Simulation summary

(210)-oriented rutile tin dioxide surface by r2SCAN -> E_surf 1.6 J/m²
(10-11)-oriented molybdenum tetraboride surface (No. 194) by r2SCAN -> E_surf 2.9 J/m²
(11-20)-oriented MgN2Ti surface (No. 166), 4.5 Å film by r2SCAN+D3(BJ)-ATM -> E_surf 3.3 J/m²
Pt5Au (P4/mmm), (110) surface, 5.9 Å film by HISS (remark: doubtful: it includes the strain energy of another functional's geometry) -> E_surf 1.9 J/m²
(110)-oriented Ag3CuSTe surface (No. 199) by r2SCAN+rVV10 (remark: may be polar) -> E_surf 0.5 J/m²
(10-10)-oriented RuTi4 surface (No. 166), 5.1 Å film by PBEsol -> E_surf 2.5 J/m²
(010)-oriented Al2As2InN surface (No. 8), 7.5 Å film by LDA (remark: doubtful: it includes the strain energy of another functional's geometry) -> E_surf 0.7 J/m²
(110)-oriented Ba2CuLuO4 surface (No. 123) by r2SCAN (remark: may be polar) -> E_surf 1.7 J/m²
(01-18)-oriented As2Ge3Se6 surface (No. 166), half a plane of Ge termination above Se, Ge, Se and As by r2SCAN+rVV10 -> E_surf 0.3 J/m²
(112)-oriented O6Pt2Ti surface (No. 136) by r2SCAN -> E_surf 1.8 J/m²
(100)-oriented cesium tetrathiotungstate surface (No. 62), CsS2 termination above S, half a plane of W and CsS by r2SCAN+rVV10 -> E_surf 0.3 J/m²
(10-13)-oriented Ca2SbSe7Y6 surface (No. 194) by r2SCAN -> E_surf 1.0 J/m²
(331)-oriented NaCl-type mercury polonide surface by r2SCAN -> E_surf 0.2 J/m²
(111)-oriented bixbyite dysprosia surface by r2SCAN -> E_surf 1.1 J/m²
Sc2Ni6B (Fm-3m), (111) surface, 8.6 Å film by LDA (remark: doubtful: it includes the strain energy of another functional's geometry) -> E_surf 2.1 J/m²
(22-1)-oriented Fe9Ge surface (No. 5) by r2SCAN -> E_surf 2.1 J/m²
(11-20)-oriented CuGePSe surface (No. 160) by r2SCAN -> E_surf 0.6 J/m²
(103)-oriented BNb2 surface (No. 140) by r2SCAN -> E_surf 2.9 J/m²
(11-20)-oriented Be3SiW2 surface (No. 166) by r2SCAN -> E_surf 2.6 J/m²
Rb2CaCl2I2 (I4/mmm), (100) surface, 8.0 Å film by HSE06 -> E_surf 0.2 J/m²
(101)-oriented MgSc2Zr surface (No. 123), half a plane of Zr termination above Sc by r2SCAN -> E_surf 1.4 J/m²
(110)-oriented cobalt sulfarsenide surface (No. 31), no spin by r2SCAN -> E_surf 0.9 J/m²
KSr8 (I4/mmm), (100) surface by r2SCAN -> E_surf 0.3 J/m²
(100)-oriented CdGe2P4Zn surface (No. 82) by r2SCAN -> E_surf 0.8 J/m²